Formula & Symmetry & Method & Net magnetic moment [μB/atom] \\
\hline
V₃As₄O₁₅ & Cm & r2SCAN+U & 0.00 \\
Fe₂RuAl₆ & C222 & r2SCAN & 0.00 \\